Simulation summary

With revPBE, we obtain for O3-NaRhO₂ ((0001) plane strained biaxially by -3%) an average electron effective mass of 0.83 m_e.
With PBE+D3(BJ), we obtain for zinc-blende GaP (F4̄3m, cubic) ((001) plane strained biaxially by -2.4%) an average electron effective mass of 0.31 m_e. Measurements on GaP (F-43m) find an electron mass of 0.334 m_e (n-type, cyclotron mass, B along [110], pulsed-field cyclotron resonance).
With PBEsol, we obtain for Mg₆S₂Se₃Te (Pm, monoclinic) an average electron effective mass of 0.20 m_e.
Calculations on Sr2ZrHfO6 (P4/mmm) with LDA yield an average electron effective mass of 0.47 m_e.
Calculations on ScAlN2 (R-3m) (-1.6% biaxial strain in the (0001) plane) with LDA yield an average electron effective mass of 0.35 m_e.
Calculations on GaAl₂N₃ (I4̄m2, tetragonal) with PBEsol (remark: doubtful) yield an average electron effective mass of 0.38 m_e.
With PBE, we obtain for cubic perovskite CsHgF₃ (Pm3̄m, cubic) (external pressure of 10 GPa) an average electron effective mass of 0.34 m_e.
With LDA, we obtain for Ga₂AlP₃ (I4̄m2, tetragonal) (remark: doubtful) an average electron effective mass of 0.35 m_e.
Calculations on Pb2HfTiO6 (R3m) with mBJ yield an average electron effective mass of 2.01 m_e.
Calculations on ordered Hg₀.₅Cd₀.₅O (C2/m, monoclinic) with r2SCAN+D4 yield an average electron effective mass of 0.46 m_e.
Calculations on CaCl2 (Fm-3m) with PBEsol yield an average electron effective mass of 0.77 m_e.
With PBEsol+D3, we obtain for zinc-blende AlAs (uniaxial ε_[110] = -3.6%, ε_⊥ = 0) (remark: doubtful) an average electron effective mass of 0.30 m_e. In the lab, unstrained AlAs (zincblende, F-43m) shows an electron mass of 0.35 m_e (300 K).
Calculations on LaOF (R3̄m, rhombohedral) (keeping the YOF lattice) with LDA yield an average electron effective mass of 1.33 m_e.
With LDA, we obtain for ordered In₀.₅Al₀.₅N (Pmc2₁, orthorhombic) an average electron effective mass of 0.18 m_e.
With PBEsol, we obtain for CsAu (Pm-3m) (+2.4% biaxial strain in the (110) plane, other dimensions held) (remark: doubtful) an average electron effective mass of 0.23 m_e.
With LDA, we obtain for CdZnSSe (R3m) an average electron effective mass of 0.09 m_e.
With RPBE+D3, we obtain for cubic GaSb (external pressure of 4 GPa) (remark: doubtful) an average electron effective mass of 0.13 m_e. Experimentally, GaSb (F-43m) at ambient pressure has an electron mass of 0.042 m_e (averaged).
With PBE+D3(BJ), we obtain for rock-salt MgS an average electron effective mass of 0.34 m_e.
With r2SCAN, we obtain for SnSe (Pnma, orthorhombic) an average electron effective mass of 0.17 m_e.
Calculations on Li₂CN₂ (I4/mmm, tetragonal) ((001) plane strained biaxially by +3%) with LDA yield an average electron effective mass of 0.75 m_e.
Calculations on NaSbF₆ (Fm3̄m, cubic) with LDA yield an average electron effective mass of 0.83 m_e.
With r2SCAN, we obtain for ordered Mg₀.₅Zn₀.₅O (P6̄m2, hexagonal) an average electron effective mass of 0.28 m_e.
With GLLB-SC, we obtain for ordered Ga₀.₅AlIn₀.₅O₃ (R3, rhombohedral) (applied [11̄00]–[0001] shear of +2.25%) (remark: doubtful: the differences between the cells may be largely numerical noise or rounding) an average electron effective mass of 0.35 m_e.
Calculations on K₂PdBr₄ (P4/mmm, tetragonal) (uniaxially strained by +1% along [001]) with PBEsol yield an average electron effective mass of 0.73 m_e.
With LDA, we obtain for Cs4ICl3 (Im-3m) an average electron effective mass of 0.49 m_e.
Calculations on zinc-blende CdS (external pressure of 8 GPa) with PBE yield an average electron effective mass of 0.13 m_e. Experiment gives CdS (P63mc) at ambient pressure an electron mass of 0.2 m_e (300 K).
With PBEsol, we obtain for monoclinic ZrO₂ (P2₁/c, monoclinic) (external pressure of 3 GPa) an average electron effective mass of 1.33 m_e.
Calculations on K₂ZnO₂ (Ibam, orthorhombic) with r2SCAN yield an average electron effective mass of 0.39 m_e.
With LDA, we obtain for wurtzite CdSe an average electron effective mass of 0.05 m_e. In the lab, CdSe (P63mc) shows an electron mass of 0.13 m_e (wurtzite, 300 K).
With r2SCAN, we obtain for kesterite Cu₂ZnSnS₄ an average electron effective mass of 0.14 m_e.
Calculations on CuHgSCl (Pmma, orthorhombic) with r2SCAN+D4 yield an average electron effective mass of 0.40 m_e.
With mBJ, we obtain for AlBNAs (R3m, rhombohedral) an average electron effective mass of 0.39 m_e.